Computed values

Cd4B6O13 [I-43m] (element: Cd) was studied in r²SCAN, harmonic, at constant volume, where its r2SCAN harmonic phonon heat capacity at 298 K equals 336 J/(mol K). Within PET-OMAD-S (machine-learned potential), NiAs-type VP is found to have a 298.15 K entropy of 38.34 J/(mol K). HoCoPd6 [Fm-3m] was studied in a learned potential, quasi-harmonic to first order, at constant pressure, on a structure that the potential relaxed and DFT didn't, where its molar heat capacity Cp at 300 K using a machine-learning force field equals 197.6 J/(mol K). Within PBEsol, w-BN [P6_3mc] is found to have a softest optical mode frequency at q = 0 (negative if unstable) of 468.5 1/cm, an average linear thermal expansion coefficient at 300 K of 1.676 10⁻⁶/K, a linear thermal expansion coefficient perpendicular to the c axis at 300 K of 1.659 10⁻⁶/K, a linear thermal expansivity along c at 300 K of 1.709 10⁻⁶/K, a Grüneisen parameter at 300 K of 0.840 and a heat capacity Cp at 300 K of 16.362 J/(mol K). When it is measured, the linear thermal expansion coefficient is 2.7 10⁻⁶/K (wurtzite (w-BN)), the linear thermal expansion coefficient is 2.3 10⁻⁶/K (wurtzite, in the basal plane, 300 K), the linear thermal expansion coefficient is 2.7 10⁻⁶/K (wurtzite, along c, 300 K) and the heat capacity is 16.45 J/(mol K) (w-BN, wurtzite, 298.15 K, adiabatic calorimetry). Within PBEsol, harmonic, HoAu3 [Pmmn] is found to have a S_vib (298 K, PBEsol) of 192.4 J/(mol K), a PBEsol-calculated frequency of the lowest-lying cell-doubling phonon (negative for an unstable mode) of 33 1/cm, a GGA-PBEsol frequency of the top Gamma-point phonon excluding the LO shift of 141 1/cm, a PBEsol mean phonon frequency ⟨ω⟩ of 88 1/cm, a ZPE (PBEsol) of 16.4 meV atom⁻¹ and a ratio of upper to lower edge frequency of the lowest phonon band gap (PBEsol, 1 if no gap) of 1. Within a learned potential, harmonic, on a structure that the potential relaxed and DFT didn't, BaVO3F [Pnma] is found to have an ω_upper/ω_lower of the lowest phonon gap (MLIP, 1 if none) of 1.04, a zero-point energy from a machine-learned potential of 63.0 meV atom⁻¹ and a harmonic lattice entropy at 298 K from ML force field phonons of 137.4 J/(mol K). Within PBEsol, harmonic, at constant volume, LiSnF3 [P6_3mc] is found to have a harmonic lattice specific heat at 298 K computed with the PBEsol functional of 110.0 J/(mol K). NaNi2AlO6 [C2/m] was studied in PBEsol, quasi-harmonic to first order, at constant pressure, with the electrons' part, if any, where its molar heat capacity Cp at 300 K using the PBEsol functional equals 176 J/(mol K).